Simulation summary

## Co$_3$Ge$_2$ (No. 166)
PBEsol results
unit cell volume (hexagonal axes, 30 atoms): 372.1 Å³

## 2H-tungsten diselenide
GFN1-xTB (tight binding) results
unit cell volume: 113.1 Å³
number of formula units Z: 2

## Lu2OSeF2 (R-3m)
r2SCAN+rVV10 results
unit cell volume (hexagonal axes): 524.7 Å³
number of atoms in the cell: 36

## LiCoFeO$_4$ (No. 74)
r2SCAN+U results
unit cell volume: 256.2 Å³
number of formula units Z: 4

## HfZrO$_3$S (No. 25)
MACE-MPA-0+D3(BJ) (machine-learned potential) results
unit cell volume (Z = 1): 87.30 Å³

## Fe$_3$Se$_8$ (No. 148)
r2SCAN results
unit cell volume (hexagonal axes, Z = 3): 690.7 Å³
volume per atom: 20.93 Å³

## FeCoNi (No. 107)
MEAM (force field) results
unit cell volume (Z = 2): 68.04 Å³

## YInAsBr$_3$ (No. 47)
MACE-MPA-0 (machine-learned potential) results
unit cell volume: 188.6 Å³
number of formula units Z: 1
volume per atom: 31.43 Å³